DFT results

CdAs2 in Pna21; r2SCAN+rVV10 shifted to the HSE06 gap; refractive index at 589 nm (along a) 3.91; refractive index at 589 nm (along b) 4.17; refractive index at 589 nm (along c) 4.18
PdSnSe3 in C2/m, no. 12; r2SCAN+rVV10 shifted to the HSE06 gap; refractive index at 589 nm (along a) 3.31; refractive index at 589 nm (perpendicular to the ab plane) 3.92; refractive index at 589 nm (along b) 4.14
Cs2Sc2PaTe6 in C2/m, no. 12; r2SCAN+rVV10 shifted to the HSE06 gap; refractive index at 589 nm (perpendicular to the ab plane) 2.37; refractive index at 589 nm (along b) 2.77; refractive index at 589 nm (along a) 2.77
CsCeGeSe4 in P21, no. 4; r2SCAN+rVV10 shifted to the HSE06 gap; refractive index at 589 nm (nearly perpendicular to the ab plane) 2.23; refractive index at 589 nm (along b) 2.33; refractive index at 589 nm (at 7° from a) 2.35
RbPH2Cl8 in P-1; r2SCAN+rVV10 shifted to the HSE06 gap; refractive index at 589 nm (at 41° from a) 1.76; refractive index at 589 nm (at 29° from b) 1.77; refractive index at 589 nm (at 25° from c) 1.82
KSn3As3 in Pnma, no. 62; r2SCAN+rVV10 shifted to the HSE06 gap; refractive index at 589 nm (along a) 4.08; refractive index at 589 nm (along b) 5.18; refractive index at 589 nm (along c) 4.42
Cs3Ag2HP4O14 in P-1, no. 2; r2SCAN shifted to the HSE06 gap; refractive index at 589 nm (at 46° from b) 1.60; refractive index at 589 nm (at 31° from c) 1.72; refractive index at 589 nm (along a) 2.96
MnP2S6 in R3, no. 146; r2SCAN+rVV10 shifted to the HSE06 gap; refractive index at 589 nm (across c) 3.47; refractive index at 589 nm (along c) 2.79
CaLaNpO6 in P-31c, no. 163; r2SCAN shifted to the HSE06 gap; refractive index at 589 nm (across c) 2.16; refractive index at 589 nm (along c) 2.07
Rb6UMo4O18 in C2/c, no. 15; r2SCAN shifted to the HSE06 gap; refractive index at 589 nm (along b) 1.78; refractive index at 589 nm (nearly perpendicular to the ab plane) 1.80; refractive index at 589 nm (at 3° from a) 1.80
KBiGeS4 in P21/c, no. 14; r2SCAN shifted to the HSE06 gap+SOC; refractive index at 589 nm (nearly perpendicular to the ab plane) 2.74; refractive index at 589 nm (along b) 2.97; refractive index at 589 nm (at 8° from a) 3.01
TlCaCl3 in Cmcm; r2SCAN+rVV10 shifted to the HSE06 gap; refractive index at 589 nm (along a) 1.92; refractive index at 589 nm (along b) 1.92; refractive index at 589 nm (along c) 1.91
CsScO2 in I-42d, no. 122; r2SCAN shifted to the HSE06 gap; refractive index at 589 nm (across c) 1.84; refractive index at 589 nm (along c) 1.81
CsPuSe2 in R-3m, no. 166; r2SCAN+rVV10 shifted to the HSE06 gap; refractive index at 589 nm (across c) 2.61; refractive index at 589 nm (along c) 2.24
NaTl2MnBr6 in P-1, no. 2; r2SCAN+U+rVV10 shifted to the HSE06 gap; refractive index at 589 nm (at 41° from a) 1.74; refractive index at 589 nm (at 8° from c) 1.91; refractive index at 589 nm (at 55° from b) 2.05
MgC2O4 in P21/c, no. 14; r2SCAN shifted to the HSE06 gap; refractive index at 589 nm (nearly perpendicular to the ab plane) 1.59; refractive index at 589 nm (along b) 1.60; refractive index at 589 nm (at 4° from a) 1.85